{"compound": "Ba2ZnSbO6", "space_group": "R-3m", "method": "r²SCAN+SOC", "MAE per unit volume [MJ/m³]": 0.0043, "magnetocrystalline energy [meV per magnetic atom]": 0.0078}
{"compound": "tetragonal Y4TiIr5", "space_group": "No. 123", "method": "r2SCAN", "Y 4d PDOS at EF (states/eV/Y atom)": 0.17, "Ti 3d PDOS at EF (states/eV/Ti atom)": 0.70, "Ir 5d PDOS at EF (states/eV/Ir atom)": 0.29}
{"compound": "monoclinic BaPdSe2O6", "space_group": "No. 15", "method": "mBJ", "directionally averaged hole effective mass (harmonic mean) [m_0]": 3.100}
{"compound": "tetragonal Cu3CrSe4", "space_group": "No. 121", "method": "r2SCAN", "DOS at the Fermi level [per eV per atom]": 0.47}
{"compound": "monoclinic Rb12O5F2", "space_group": "No. 12", "method": "r²SCAN+rVV10", "Rb–O nearest-neighbor distance [Å]": 2.60, "Rb–F nearest-neighbor distance [Å]": 2.74}
{"compound": "orthorhombic Tb3OsO7", "space_group": "No. 63", "method": "r²SCAN and PBEsol+U", "remark": "has imaginary modes", "clamped-ion dielectric permittivity ε(∞)": 5.93, "RI": 2.43, "birefringence Δn": 0.172, "sub-gap reflectivity R": 0.175, "electronic polarisability [Å³ per formula unit]": 21.1, "maximum polar-mode LO frequency ωLO [1/cm]": 769}
{"compound": "B2 VRu", "system": "T = 600 K", "method": "r2SCAN", "cubic anharmonicity of the forces at classical thermal amplitudes as a percentage of the harmonic term": 20, "four-phonon percentage of the total scattering rate of heat-carrying phonons": 18, "percentage of lattice thermal conductivity from wave-like tunnelling": 2}
{"compound": "tetragonal Ca4PtAg3", "space_group": "No. 123", "method": "r2SCAN", "ħω_p [eV]": 5.54, "root-mean-square Fermi velocity [×10⁵ m/s]": 6.71, "resistivity–mean free path product (ρλ) [×10⁻¹⁶ Ω m²]": 12.4, "lowest plasma frequency ωp [eV]": 5.43, "max. plasma freq. [eV]": 5.74, "figure of merit ρλ along the optimal transport axis [×10⁻¹⁶ Ω m²]": 12.2}